Computed values

crystal & functional & total magnetization [μB per formula unit] \\
\hline
double perovskite Sr$_{2}$CuOsO$_{6}$ & LDA & 0.00 \\